First-principles data

* MgCd6S7 (space group R3m): HSE06 unit-cell parameter a 4.147 Å, cell length c 70.82 Å, D<sub>calc</sub> 4.360 g/cm3, avg. NN distance r<sub>NN</sub> 2.526 Å, shortest Cd–neighbor distance in the first coordination shell 2.542 Å, maximum first-shell bond length around cadmium 2.554 Å
* KAg2VCl6 (space group R3): r2SCAN+U+rVV10 effective valence band density of states (300 K) 9.3e+20 per cm³, energy offset ΔE to the next same-spin valence band 0.00 eV, ΔE to VB top of opposite spin 0.05 eV
* VRe<sub>2</sub> (space group I4/mmm): PET-OMat-S (machine-learned potential) E<sub>f</sub> -0.17 eV per atom
* ZnBeTe<sub>2</sub> (space group Pmn2<sub>1</sub>), hydrogen interstitial defect, in the growth environment that most promotes this defect: r2SCAN+rVV10 with HSE06 band edges formation energy with the Fermi level at midgap 1.15 eV